DFT results

WMoTe2Se2 (P3m1, #156) / r2SCAN+rVV10 / cV(298 K) 0.202 J/(g K)
Ca7CoN6 (Pbcn, #60) / r2SCAN meta-GGA / Vzz(Co) -1.68 ×10²¹ V/m² / electric field gradient asymmetry η at the cobalt nucleus 0.91 / absolute value of the nuclear quadrupole coupling constant of cobalt 17.1 MHz / maximum cobalt nuclear quadrupole resonance (NQR) frequency 3.34 MHz
La4BBrCl4 (C2/m, #12) / r2SCAN+rVV10 / average Bader volume per La atom 24.2 Å³ / average Bader volume per B atom 24.7 Å³ / average Bader volume per Br atom 39.6 Å³ / average Bader volume per Cl atom 33.2 Å³
Nb3VMn8 (P1, #1) / r2SCAN meta-GGA / density of states at the Fermi level 0.81 per eV per atom
In2GeSe (I-42d, #122) / r2SCAN+rVV10 shifted to the HSE06 gap / ordinary refractive index at 589 nm 4.36 / refractive index at 589 nm for light polarized along c 4.54
Co3CrN4 (I-42m, #121) / r2SCAN meta-GGA / C11 205 GPa / C12 148 GPa / C13 148 GPa / C33 220 GPa / C44 77.8 GPa / C66 72.7 GPa
RbTlS (P3m1), I substituting for S, 1 in 9 / r2SCAN meta-GGA / average of the 6 shortest interatomic distances from the doping site 3.604 Å / relative change in volume per atom 3.693 %
amorphous Cu15Si32Ti53 / r2SCAN meta-GGA (remark: a learned potential made the glass) / KG electrical resistivity at room temperature 217 μΩ-cm
Ti3InN (Cmmm) / r2SCAN meta-GGA / density of states N(E) averaged over approximately EF ± 0.2 eV 0.708 states/eV per atom
HfPdCu(110) surface (I4mm, #107), thickness t = 14.3 Å / BEEF-vdW / electron work function 4.50 eV
MgAg2In (P4/mmm, #123) / r2SCAN meta-GGA / shear modulus 19.8 GPa / Young's modulus 54.4 GPa / Poisson's ratio 0.37 / volumetric mass density 7.75 g/cm³ / bulk modulus (K) 69.7 GPa / universal elastic anisotropy (AU) 3.5
Ga0.125In0.875P/In0.25Ga0.75As0.6875P0.3125 interface, pseudomorphic on InP(001) / HSE06 + SOC / conduction band offset of In0.25Ga0.75As0.6875P0.3125 with respect to Ga0.125In0.875P -0.105 eV / valence band offset of Ga0.125In0.875P with respect to In0.25Ga0.75As0.6875P0.3125 -0.428 eV / calculated band gap of Ga0.125In0.875P 1.345 eV / calculated band gap of In0.25Ga0.75As0.6875P0.3125 0.812 eV
orthorhombic perovskite calcium zirconium sulfide / r2SCAN shifted to the HSE06 gap / calculated absorption onset relative to the band gap 0.14 eV / photon energy hν at the 10 per micron onset of direct absorption 2.37 eV / optical absorption coefficient for vertical transitions at a wavelength of 589 nm 0.52 per μm / maximum theoretical PV efficiency for a 0.5-micrometer-thick absorber (direct absorption only) 18.8 %
Sn3P2Se6 (P-3) / r2SCAN meta-GGA / cell volume per atom 27.6 Å3/atom
KY2CuS4 (Cmcm, #63) / r2SCAN meta-GGA / Vzz(Cu) -2.56 ×10²¹ V/m² / electric field gradient asymmetry η at the copper nucleus 0.92 / absolute value of the nuclear quadrupole coupling constant of copper 13.6 MHz / maximum copper nuclear quadrupole resonance (NQR) frequency 7.72 MHz
Ga3PSe3 (Pmn21, #31), temp. 600 K / r2SCAN meta-GGA / a-axis lattice thermal conductivity 5.4 W/m-K / LTC along the b-axis 2.0 W/m-K / κL,c 2.6 W/m-K